Calculated properties

Compound	Symmetry	System	Method	Result
TlInI2	Fm-3m	carriers: electrons	a calculation of masses (PBEsol's bands fitted to HSE06's, with spin-orbit coupling)	minimum eigenvalue of the electron effective mass tensor at the HSE06 level 0.27 m0; maximum eigenvalue of the electron effective mass tensor at the HSE06 level 0.27 m0; HSE06 electron DOS mass 0.26 m0; assured conduction-band density of states effective mass at the HSE06 level 0.26 m0; HSE06 Fermi surface complexity factor for electrons 0.9; assured n-type complexity factor calculated with the HSE06 hybrid functional 0.9
RbAu3Se2	P-3m1	carriers: electrons	a calculation of masses (PBEsol's bands fitted to HSE06's, with spin-orbit coupling)	minimum eigenvalue of the electron effective mass tensor at the HSE06 level 0.35 m0; maximum eigenvalue of the electron effective mass tensor at the HSE06 level 1.06 m0; HSE06 electron DOS mass 0.69 m0; assured conduction-band density of states effective mass at the HSE06 level 0.69 m0; HSE06 Fermi surface complexity factor for electrons 1.9; assured n-type complexity factor calculated with the HSE06 hybrid functional 1.9
NaZn2ScO4	R-3m	carriers: electrons	a calculation of masses (PBEsol's bands fitted to HSE06's, without spin-orbit coupling)	minimum eigenvalue of the electron effective mass tensor at the HSE06 level 0.32 m0; HSE06 electron DOS mass 0.36 m0; assured conduction-band density of states effective mass at the HSE06 level 0.36 m0; smallest HSE06 direct gap between the first and second conduction bands near the band edge 1.36 eV